## Mg1 Mn1 N2 (space group R-3m)
DFT-r2SCAN results
cell volume (hexagonal axes, 12 atoms): 108.5 Å³
volume per atom: 9.040 Å³

## Br6 Cu2 Mo1 (space group C2/m)
r2SCAN+rVV10 results
cell volume (18 atoms): 448.0 Å³

## MgGeN2 (space group Pmc21)
DFT-HSE06 results
cell volume (Z = 2): 93.20 Å³

## Nb1 Rh1 (space group P4/mmm)
DFT-r2SCAN results
cell volume: 31.26 Å³
number of atoms in the cell: 2
volume per atom: 15.63 Å³

## C2H5LiO2 (space group Pbca)
r2SCAN+rVV10 results
cell volume: 624.0 Å³
number of formula units Z: 8

## Cu1 Ge1 P2 (space group I-42d)
DFT-r2SCAN results
cell volume: 296.9 Å³
number of formula units Z: 4

## TiSiO4 (space group Cmmm)
DFT-PBEsol results
cell volume (Z = 2): 109.4 Å³
volume per atom: 9.115 Å³

## Al4 Pt3 (space group R-3m)
SevenNet-l3i5 (machine-learned potential) results
cell volume (hexagonal axes): 330.2 Å³
number of formula units Z: 3

## Cd1 Hg1 S2 (space group R3m)
PET-MAD-S 1.6 (machine-learned potential) results
cell volume (hexagonal axes): 309.1 Å³
number of formula units Z: 3
volume per atom: 25.76 Å³

## Ag1 N1 Ti3 (space group P6$_{3}$/mmc)
DFT-PBEsol results
cell volume (Z = 2): 139.0 Å³

## In1 S2 Ti1 (space group R-3m)
DFT-r2SCAN results
cell volume (hexagonal axes, Z = 3): 256.3 Å³

## Eu(OH)$_{3}$ (europium(III) hydroxide) (space group P2$_{1}$/m)
r2SCAN+rVV10 results
cell volume: 128.8 Å³
number of formula units Z: 2

## ordered Sn$_{0.5}$Ge$_{0.5}$S$_{2}$ (space group P2/m)
PBE+D3(BJ) results
cell volume (6 atoms): 125.7 Å³

## Co3 Ge1 Pd1 Si3 (space group Pm)
DFT-r2SCAN results
cell volume: 100.8 Å³
number of formula units Z: 1

## LiMoN2 (space group R3m)
DFT-r2SCAN results
cell volume (hexagonal axes): 115.4 Å³
number of atoms in the cell: 12
volume per atom: 9.620 Å³

## Sn1 Sr2 (space group Pnma)
DFT-r2SCAN results
cell volume (12 atoms): 459.6 Å³

## KMgInAs2 (space group I-4m2)
HSEsol results
cell volume (Z = 2): 268.9 Å³

## Cs1 P1 Zn1 (space group P6$_{3}$/mmc)
r2SCAN+rVV10 results
cell volume (6 atoms): 166.4 Å³

## Cu1 Nb1 (space group Pmmn)
DFT-r2SCAN results
cell volume (4 atoms): 60.48 Å³

## K1 O10 V4 (space group Cmcm)
BLYP results
remark: it relaxed far from the starting structure
cell volume (60 atoms): 1264 Å³

## ordered Cd$_{0.125}$Zn$_{1.875}$TaN$_{3}$ (space group P1)
r2SCANh results
cell volume (48 atoms): 610.6 Å³
volume per atom: 12.72 Å³

## Hf3 O8 Sn1 (space group P2/m)
DFT-PBEsol results
cell volume (12 atoms): 147.8 Å³
volume per atom: 12.32 Å³

## Cl1 O2 U1 (space group Cmcm)
r2SCAN+rVV10 results
cell volume: 305.6 Å³
number of atoms in the cell: 16

## Pd1 Se1 Y2 (space group Cmcm)
DFT-r2SCAN results
cell volume (Z = 4): 374.1 Å³
volume per atom: 23.38 Å³